Computed values

## Cd3ZnSe4 in P-43m, interstitial Se, in the growth that favours it most
r²SCAN+rVV10 with HSE06 band edges results
formation energy with Fermi level in mid gap: 1.54 eV

## CsCdP<sub>3</sub>O<sub>9</sub> in Pnma, V<sub>Cs</sub> center, in the growth limit that most favours this defect
r²SCAN with HSE06 band edges results
remark: further charges may be stable
formation energy with Fermi level in mid gap: -0.12 eV

## bixbyite In<sub>2</sub>O<sub>3</sub> in Ia-3, Ce<sub>In</sub> center, Wyckoff 24d, x = 0.28, y = 0, z = 0.25, optimal growth conditions for forming this defect
r²SCAN with HSE06 band edges results
remark: further charges may be stable
formation energy with Fermi level in mid gap: -0.69 eV

## rhombohedral BiI<sub>3</sub>, La<sub>Bi</sub> center, μ<sub>i</sub> fixed by the host's decomposition phases
r²SCAN+rVV10 with HSE06 band edges results
remark: further charges may be stable
formation energy with Fermi level in mid gap: 0.35 eV

## Ba3SrSb2O9 in P-1, O vacancy, site 2i at 0.05 0.56 0.23, in the growth that favours it most
r²SCAN with HSE06 band edges results
remark: further charges may be stable
formation energy with Fermi level in mid gap: 0.48 eV

## YAl<sub>7</sub>N<sub>8</sub> in Cm, Pr<sub>Y</sub> center, in the growth limit that most favours this defect
r²SCAN with HSE06 band edges results
remark: further charges may be stable
formation energy with Fermi level in mid gap: 1.02 eV

## Na2SiO2(OH)2·4H2O in P-1, interstitial H, in the growth that favours it most
r²SCAN+rVV10 with HSE06 band edges results
formation energy with Fermi level in mid gap: 0.99 eV

## Ba<sub>2</sub>BiInS<sub>5</sub> in Cmc2<sub>1</sub>, F<sub>S</sub> center, lattice site 4a (0 0.5 0.91), growth environment most favourable for its incorporation
r²SCAN+rVV10 with HSE06 band edges results
formation energy with Fermi level in mid gap: 0.86 eV

## InAl<sub>4</sub>Sb<sub>5</sub> in Imm2, V<sub>Al</sub> center, Wyckoff 4d, x = 0, y = 0.4, z = 1.0, most favourable chemical potentials for this defect
r²SCAN+rVV10 with HSE06 band edges results
remark: further charges may be stable
formation energy with Fermi level in mid gap: 1.78 eV

## Ir3Si5 in P21/c, N on Si's site, site 4e at 0.45 0.22 0.31, in the growth that favours it most
r²SCAN with HSE06 band edges results
formation energy with Fermi level in mid gap: 4.95 eV